At the r2SCAN+rVV10 level, CaLaTe2 in R-3m, No. 166 shows a main component Vzz of the EFG tensor at Ca of 0.05 ×10²¹ V/m², a Ca-site field-gradient asymmetry parameter of 0.00, a size of the Ca NMR quadrupolar coupling CQ of 0.049 MHz, a highest NQR transition frequency for Ca of 0.011 MHz, a main component Vzz of the EFG tensor at La of -0.88 ×10²¹ V/m² and a La-site field-gradient asymmetry parameter of 0.00.
At the r²SCAN level, Sr2Ag3In2 in Cmcm, No. 63 shows a main component Vzz of the EFG tensor at In of -5.75 ×10²¹ V/m², an In-site field-gradient asymmetry parameter of 0.89, a size of the In NMR quadrupolar coupling CQ of 107 MHz and a highest NQR transition frequency for In of 16.7 MHz.
At the r²SCAN level, La3AuIn2 in P4/mmm, No. 123 shows a main component Vzz of the EFG tensor at In of -11.0 ×10²¹ V/m², an In-site field-gradient asymmetry parameter of 0.00, a size of the In NMR quadrupolar coupling CQ of 205 MHz and a highest NQR transition frequency for In of 34.1 MHz.
At the r²SCAN level, Sc2MoAl3 in R-3m, No. 166 shows a main component Vzz of the EFG tensor at Sc of 2.77 ×10²¹ V/m², a Sc-site field-gradient asymmetry parameter of 0.00, a size of the Sc NMR quadrupolar coupling CQ of 14.7 MHz, a highest NQR transition frequency for Sc of 3.16 MHz, a main component Vzz of the EFG tensor at Mo of 1.81 ×10²¹ V/m² and a Mo-site field-gradient asymmetry parameter of 0.01.
According to r²SCAN, NiIr5 in Cmmm, No. 65 has a main component Vzz of the EFG tensor at Ni of -0.83 ×10²¹ V/m², a Ni-site field-gradient asymmetry parameter of 0.18, a size of the Ni NMR quadrupolar coupling CQ of 3.24 MHz and a highest NQR transition frequency for Ni of 1.63 MHz.
At the r²SCAN level, Li6MnSe4 in P6_3mc, No. 186 shows a main component Vzz of the EFG tensor at Mn of 0.32 ×10²¹ V/m², a Mn-site field-gradient asymmetry parameter of 0.02, a size of the Mn NMR quadrupolar coupling CQ of 2.56 MHz and a highest NQR transition frequency for Mn of 0.769 MHz.
At the r2SCAN+rVV10 level, SbCl3F6 in Cmce, No. 64 shows a main component Vzz of the EFG tensor at Sb of 3.42 ×10²¹ V/m², a Sb-site field-gradient asymmetry parameter of 0.12, a size of the Sb NMR quadrupolar coupling CQ of 44.9 MHz and a highest NQR transition frequency for Sb of 13.4 MHz.
According to r²SCAN, Ti2MnFeIr2Al2 in P-4m2, No. 115 has a main component Vzz of the EFG tensor at Ti of -0.84 ×10²¹ V/m², a Ti-site field-gradient asymmetry parameter of 0.49, a size of the Ti NMR quadrupolar coupling CQ of 5.03 MHz, a highest NQR transition frequency for Ti of 1.05 MHz and a Mn-site field-gradient asymmetry parameter of 0.00.
At the r2SCAN+U level, PbVF6 in P-1 shows a main component Vzz of the EFG tensor at Pb of 8.49 ×10²¹ V/m², a Pb-site field-gradient asymmetry parameter of 0.98, a main component Vzz of the EFG tensor at V of 10.4 ×10²¹ V/m², a V-site field-gradient asymmetry parameter of 0.29, a size of the V NMR quadrupolar coupling CQ of 13.0 MHz and a highest NQR transition frequency for V of 2.77 MHz.
At the r²SCAN level, Ca2MgGe2 in P4/mbm, No. 127 shows a main component Vzz of the EFG tensor at Ca of 1.60 ×10²¹ V/m², a Ca-site field-gradient asymmetry parameter of 0.04, a size of the Ca NMR quadrupolar coupling CQ of 1.58 MHz, a highest NQR transition frequency for Ca of 0.338 MHz, a main component Vzz of the EFG tensor at Mg of 1.41 ×10²¹ V/m² and a Mg-site field-gradient asymmetry parameter of 0.00.
According to r²SCAN, Ba2Ca3InAl5 in P-6m2, No. 187 has a main component Vzz of the EFG tensor at In of 9.57 ×10²¹ V/m², an In-site field-gradient asymmetry parameter of 0.00, a size of the In NMR quadrupolar coupling CQ of 179 MHz and a highest NQR transition frequency for In of 29.8 MHz.
According to r²SCAN, Ca2MgZn6 in P-3m1, No. 164 has a main component Vzz of the EFG tensor at Ca of 0.15 ×10²¹ V/m², a Ca-site field-gradient asymmetry parameter of 0.00, a size of the Ca NMR quadrupolar coupling CQ of 0.150 MHz, a highest NQR transition frequency for Ca of 0.032 MHz, a main component Vzz of the EFG tensor at Mg of 0.09 ×10²¹ V/m² and a Mg-site field-gradient asymmetry parameter of 0.00.
According to r2SCAN+rVV10, UCl2F2 in C2/m has a main component Vzz of the EFG tensor at Cl of -4.99 ×10²¹ V/m², a Cl-site field-gradient asymmetry parameter of 0.93, a size of the Cl NMR quadrupolar coupling CQ of 9.86 MHz and a highest NQR transition frequency for Cl of 5.59 MHz.
According to r²SCAN, FeAu2 in I4/mmm, No. 139 has a main component Vzz of the EFG tensor at Fe of 6.81 ×10²¹ V/m² and a Fe-site field-gradient asymmetry parameter of 0.00.
According to r2SCAN+rVV10, C32H24Br4N8O10Zn in P-1 has a main component Vzz of the EFG tensor at Zn of -3.12 ×10²¹ V/m², a Zn-site field-gradient asymmetry parameter of 0.95, a size of the Zn NMR quadrupolar coupling CQ of 9.21 MHz and a highest NQR transition frequency for Zn of 2.46 MHz.
At the r²SCAN level, Fe2Al13 in P-1, No. 2 shows a main component Vzz of the EFG tensor at Fe of 3.15 ×10²¹ V/m² and a Fe-site field-gradient asymmetry parameter of 0.36.
At the r²SCAN level, Ba3Ag3In in Cmcm shows a main component Vzz of the EFG tensor at In of -5.96 ×10²¹ V/m², an In-site field-gradient asymmetry parameter of 0.34, a size of the In NMR quadrupolar coupling CQ of 111 MHz and a highest NQR transition frequency for In of 18.4 MHz.
According to r²SCAN, InTi4S8 in R-3m, No. 166 has a main component Vzz of the EFG tensor at In of -4.28 ×10²¹ V/m², an In-site field-gradient asymmetry parameter of 0.00, a size of the In NMR quadrupolar coupling CQ of 79.9 MHz and a highest NQR transition frequency for In of 13.3 MHz.
At the r2SCAN+rVV10 level, SnP15 in P-1, No. 2 shows a main component Vzz of the EFG tensor at Sn of -10.0 ×10²¹ V/m² and a Sn-site field-gradient asymmetry parameter of 0.46.
According to r2SCAN+rVV10, Sb5Se in Imm2 has a main component Vzz of the EFG tensor at Se of 14.2 ×10²¹ V/m² and a Se-site field-gradient asymmetry parameter of 0.25.
According to r2SCAN+rVV10, SrAl2Sb2 in R-3m, No. 166 has a main component Vzz of the EFG tensor at Sr of 0.51 ×10²¹ V/m², a Sr-site field-gradient asymmetry parameter of 0.00, a size of the Sr NMR quadrupolar coupling CQ of 3.73 MHz, a highest NQR transition frequency for Sr of 0.621 MHz, a main component Vzz of the EFG tensor at Al of -2.72 ×10²¹ V/m² and an Al-site field-gradient asymmetry parameter of 0.00.
At the r²SCAN level, ZrTiCu in P4/mmm shows a main component Vzz of the EFG tensor at Zr of -2.73 ×10²¹ V/m², a Zr-site field-gradient asymmetry parameter of 0.00, a size of the Zr NMR quadrupolar coupling CQ of 11.6 MHz, a highest NQR transition frequency for Zr of 3.48 MHz, a main component Vzz of the EFG tensor at Ti of 0.29 ×10²¹ V/m² and a Ti-site field-gradient asymmetry parameter of 0.00.
According to r2SCAN+rVV10, K2SeS3 in P2_1/c, No. 14 has a main component Vzz of the EFG tensor at Se of -28.3 ×10²¹ V/m² and a Se-site field-gradient asymmetry parameter of 0.09.
According to r²SCAN, MgMnB4 in Cmmm, No. 65 has a main component Vzz of the EFG tensor at Mg of 0.41 ×10²¹ V/m², a Mg-site field-gradient asymmetry parameter of 0.06, a size of the Mg NMR quadrupolar coupling CQ of 1.95 MHz, a highest NQR transition frequency for Mg of 0.584 MHz, a main component Vzz of the EFG tensor at Mn of 4.40 ×10²¹ V/m² and a Mn-site field-gradient asymmetry parameter of 0.25.
At the r²SCAN level, BaCaZr2O6 in Cmmm, No. 65 shows a main component Vzz of the EFG tensor at Ba of 15.3 ×10²¹ V/m², a Ba-site field-gradient asymmetry parameter of 0.06, a size of the Ba NMR quadrupolar coupling CQ of 87.5 MHz, a highest NQR transition frequency for Ba of 43.8 MHz, a main component Vzz of the EFG tensor at Ca of 3.24 ×10²¹ V/m² and a Ca-site field-gradient asymmetry parameter of 0.65.
According to r²SCAN, Hf2Rh3Ga in P-3m1, No. 164 has a main component Vzz of the EFG tensor at Ga of -0.43 ×10²¹ V/m², a Ga-site field-gradient asymmetry parameter of 0.00, a size of the Ga NMR quadrupolar coupling CQ of 1.79 MHz and a highest NQR transition frequency for Ga of 0.893 MHz.
According to r²SCAN, Sr3Pt3Al2 in Pnma, No. 62 has a main component Vzz of the EFG tensor at Al of 1.93 ×10²¹ V/m², an Al-site field-gradient asymmetry parameter of 0.99, a size of the Al NMR quadrupolar coupling CQ of 6.83 MHz and a highest NQR transition frequency for Al of 1.81 MHz.
At the r²SCAN level, Ca2PtZn3Ga4 in P-4m2, No. 115 shows a main component Vzz of the EFG tensor at Ca of 0.50 ×10²¹ V/m², a Ca-site field-gradient asymmetry parameter of 0.95, a size of the Ca NMR quadrupolar coupling CQ of 0.489 MHz and a highest NQR transition frequency for Ca of 0.095 MHz.
According to r²SCAN, CrNi5As in P4/mmm, No. 123 has a main component Vzz of the EFG tensor at Cr of 0.73 ×10²¹ V/m², a Cr-site field-gradient asymmetry parameter of 0.00, a size of the Cr NMR quadrupolar coupling CQ of 2.66 MHz, a highest NQR transition frequency for Cr of 1.33 MHz, a main component Vzz of the EFG tensor at As of 3.59 ×10²¹ V/m² and an As-site field-gradient asymmetry parameter of 0.00.
At the r2SCAN+U level, BaNdFe2O5 in Pmma, No. 51 shows a main component Vzz of the EFG tensor at Ba of 5.94 ×10²¹ V/m², a Ba-site field-gradient asymmetry parameter of 0.12, a size of the Ba NMR quadrupolar coupling CQ of 33.9 MHz and a highest NQR transition frequency for Ba of 17.0 MHz.
According to r²SCAN, BaPdRhO6 in P312, No. 149 has a main component Vzz of the EFG tensor at O of -7.62 ×10²¹ V/m², an O-site field-gradient asymmetry parameter of 0.79, a size of the O NMR quadrupolar coupling CQ of 4.72 MHz and a highest NQR transition frequency for O of 1.29 MHz.
According to r²SCAN, NdYCu2O4 in P-3m1, No. 164 has a main component Vzz of the EFG tensor at Y of 13.6 ×10²¹ V/m², an Y-site field-gradient asymmetry parameter of 0.00, a main component Vzz of the EFG tensor at Cu of -9.17 ×10²¹ V/m², a Cu-site field-gradient asymmetry parameter of 0.00, a size of the Cu NMR quadrupolar coupling CQ of 48.8 MHz and a highest NQR transition frequency for Cu of 24.4 MHz.